When Ta<sub>2</sub>O<sub>5</sub> (tantalum pentoxide) (#25) is calculated with SevenNet-0 (machine-learned potential) (remark: doubtful), the unit cell volume (Z = 2) is 178.6 Å³.

When Ir<sub>4</sub>Hg<sub>3</sub>Si (#139) is calculated with MS1, the volume of the conventional unit cell is 252.6 Å³ and the number of formula units Z is 2.

When B<sub>3</sub>NPAs (#8) is calculated with r2SCAN+D4, the unit cell volume is 130.0 Å³ and the number of atoms in the cell is 12.

When MgIrLi2 (I4/mmm) is calculated with r2SCAN, the volume of the conventional unit cell (8 atoms) is 116.1 Å³.

When Sn<sub>3</sub>NbTe<sub>5</sub> (#143) is calculated with r2SCAN+rVV10, the unit-cell volume (Z = 8) is 2236 Å³ and the volume per atom is 31.05 Å³.

We ran MS-B86bl on Y3LuB4 (Cm) and found that its unit cell volume (16 atoms) is 288.7 Å³ and its volume per atom is 18.04 Å³.

When C<sub>13</sub>H<sub>13</sub>F<sub>3</sub>O<sub>2</sub> (#2) is calculated with r2SCAN+rVV10, the unit-cell volume is 550.6 Å³ and the number of formula units Z is 2.

When Au<sub>3</sub>Bi<sub>2</sub>PS<sub>6</sub> (#164) is calculated with PBE, the volume of the unit cell (12 atoms) is 245.2 Å³ and the volume per atom is 20.43 Å³.

We ran PET-OMAD-S (machine-learned potential) on ScSn<sub>2</sub> (#63) and found that its volume of the unit cell (Z = 4) is 272.5 Å³ and its volume per atom is 22.71 Å³.

When PdPt<sub>2</sub>RhSe<sub>4</sub>I<sub>2</sub>F<sub>2</sub> (#6) is calculated with rev-vdW-DF2, the unit-cell volume (Z = 2) is 540.5 Å³.

We ran MACE-MPA-0 (machine-learned potential) on GaInB<sub>2</sub>N<sub>4</sub> (#10) and found that its cell volume is 93.49 Å³ and its number of formula units Z is 1.

We ran r2SCAN on BaSnZr2O6 (I-42m) and found that its unit cell volume (Z = 2) is 287.1 Å³ and its volume per atom is 14.35 Å³.

We ran r2SCAN on Hf<sub>2</sub>P<sub>2</sub>TeSe (#44) and found that its conventional cell volume is 240.4 Å³ and its number of atoms in the cell is 12.

When Ta<sub>2</sub>NbMo<sub>9</sub> (#71) is calculated with PET-OMAD-S (machine-learned potential), the unit-cell volume (24 atoms) is 379.1 Å³ and the volume per atom is 15.80 Å³.

We ran PBEsol on VO (vanadium monoxide) (#166) and found that its volume of the unit cell (hexagonal axes, Z = 3) is 51.40 Å³.

We ran PBEsol on Ca3Al2Te6 (R3) and found that its cell volume (hexagonal axes) is 1207 Å³, its number of formula units Z is 3 and its volume per atom is 36.59 Å³.